r2SCAN run on RuTa8W2 in C2/m finished: ħω_p = 5.02 eV, root-mean-square Fermi velocity = 4.72 ×10⁵ m/s, ρλ = 10.1 ×10⁻¹⁶ Ω m², ħω_p,min = 4.69 eV, maximum plasma frequency = 5.47 eV, product of bulk resistivity and mean free path (ρ0λ) along the optimal axis = 8.55 ×10⁻¹⁶ Ω m²
r2SCAN run on CaGe2IrPd in I-4m2 finished: absolute value of the nuclear quadrupole coupling constant of palladium = 42.6 MHz, highest pure quadrupole resonance frequency of palladium = 12.8 MHz, zz component of the Ge electric-field-gradient tensor in its principal axis system = -4.86 ×10²¹ V/m², EFG asymmetry (Ge) = 0.35, absolute value of the nuclear quadrupole coupling constant of germanium = 23.0 MHz, highest pure quadrupole resonance frequency of germanium = 3.80 MHz
r2SCAN run on Co6Cr3GaIn2 in Immm finished: enthalpy of formation = 0.13 eV per atom
r2SCAN run on AuGaMgPd in F-43m finished: real part of the dielectric constant at a wavelength of 633 nm = -7.3, imaginary part of the dielectric function at 633 nm = 2.5
r2SCAN+rVV10 run on Co(0001)/TiC(001) stack finished: work of separation = 3.33 J m⁻², effective work of adhesion min(W_sep, 2γ_metal) = 3.33 J m⁻², Young's contact angle = 72 deg, interlayer distance at the interface = 1.78 Å [expt.: Co on TiC: work of adhesion = 3.64 J/m² (liquid metal (wetting), wetting experiments)]
PET-OMAD-S (machine-learned potential) run on MgCd2S3 in I-4m2, +1% uniaxial strain along [001] finished: strain energy per atom = 0.194 meV per atom, uniaxial stress (+ tensile, − compressive) = 0.265 GPa
LAK run on MoTa5 in Cmmm finished: mean density of states in a window of roughly ±0.2 eV centred on EF = 1.011 states/eV per atom
r2SCAN+rVV10 run on CaGeSe2 in Pmn21 finished: cV(298 K) = 0.354 kJ/(kg K)
r2SCAN+rVV10 run on LuIr2(111) (Fd-3m) grown on GeSe(100) (Pnma) finished: shortest nearest-neighbor distance across the interface = 2.34 Å, interface dipole potential step ΔV = 0.19 eV
r2SCAN+rVV10 run on BiSb3O6 in P4332 finished: density = 6.52 g/cc, signed distance to the hull of all other phases (positive above) = 23 meV per atom, crystal binding energy relative to isolated atoms = 4.22 eV per atom
Boltzmann equation in the hybrid HSE06 run on rhodium(III) oxide(II) finished: relative coherence contribution to the lattice thermal conductivity at 300 K (BTE, HSE06) = 0.51 %, ratio of κL along the most conductive direction to that along the least conductive at 300 K (Boltzmann transport, HSE06) = 1.25, smallest principal value of the HSE06 BTE lattice thermal conductivity tensor at 300 K = 47.17 W/(m·K), average phonon linewidth as a percentage of frequency at 300 K from a BTE calculation at the HSE06 level = 0.38 %, average lattice thermal conductivity at 300 K (HSE06) = 54.7 W/(m·K)
r2SCAN+rVV10 run on Ga2Mg2Te5 in P-3m1, at 300 K finished: median group velocity of heat-carrying phonons along the direction of lowest thermal conductivity = 1.3 km/s, median relaxation time τ of the heat carriers in the most thermally resistive direction = 78 ps
PBEsol run on H2S2SeTh2, tellurium at the selenium position in a sheet, 1 in 4 finished: IP = 7.07 eV
HSE06 run on PtAl3 in Pnma, (100) surface, 6.8 Å film finished: work function = 4.01 eV
r2SCAN run on CdLiNaS2Se2Si in P1 finished: static k value = 7.6
r2SCAN+rVV10 run on As2O5(100) (P212121) grown on ZnSnAs2(100) (I-42d) finished: work of separation = 1.61 J m⁻², shortest nearest-neighbor distance across the interface = 1.96 Å, interface dipole potential step ΔV = 1.26 eV
r2SCAN+rVV10 run on MnSe4U in P2/m finished: site-projected magnetic moment of Mn = 3.84 μ_B, site-projected magnetic moment of U = 1.50 μ_B
r2SCAN run on CoPdZn2 in P4/mmm finished: volume = 13.1 Å^3/atom
r2SCAN+rVV10 run on P4/nmm SrHBr(001) on C2/c Li3TaO4(001) finished: work of separation = 0.389 J m⁻², shortest nearest-neighbor distance across the interface = 2.69 Å, interface dipole potential step ΔV = 0.910 eV
BEEF-vdW run on A15 AuTa3, niobium at the gold position, 1 in 8 finished: ΔE_sub = -0.81 eV
r2SCAN run on Cu2La3P4Zn2 in P-3m1 finished: λ at the reflectance dip = 430 nm, reflectance at the dip = 36 %
r2SCAN run on EuGePd2 in Pnma finished: magnetic moment per atom = 0.00 μB per atom
r2SCAN run on tungsten trioxide in P21/c, (20-1) surface (remark: perhaps lowered by a distortion) finished: specific surface energy = 0.50 J m⁻²
r2SCAN+rVV10 run on PdSbSe3 in P21/m finished: minimum Pd–Se interatomic distance = 2.56 Å, minimum Sb–Se interatomic distance = 2.61 Å